Computed values

## monoclinic ordered Hf$_{0.75}$Zr$_{0.25}$S$_{2}$ in P2/m
DFT-r2SCAN results
conventional cell volume (12 atoms): 266.1 Å³

## tetragonal Al1 Fe1 Mg1 O4 in P4$_{1}$22
r2SCAN+U results
conventional cell volume (Z = 4): 278.9 Å³

## BaAg2PbS3 in P21/c
r2SCAN+rVV10 results
conventional cell volume (28 atoms): 702.8 Å³

## orthorhombic chromium vanadate in Cmmm
DFT (LDA) results
conventional cell volume (Z = 2): 110.8 Å³

## monoclinic Fe1 Mn3 Nb2 in C2
DFT-r2SCAN results
conventional cell volume (Z = 2): 170.6 Å³

## Sr3NdV2O9 in P63/mmc
PBE+U results
conventional cell volume (30 atoms): 435.6 Å³
volume per atom: 14.52 Å³

## trigonal C1 In1 Sn1 V1 in P3m1
DFT-PBE results
conventional cell volume: 79.92 Å³
number of atoms in the cell: 4
volume per atom: 19.98 Å³

## monoclinic Mo1 Ru6 in C2/m
SevenNet-l3i5 (machine-learned potential) results
conventional cell volume (Z = 2): 198.9 Å³
volume per atom: 14.21 Å³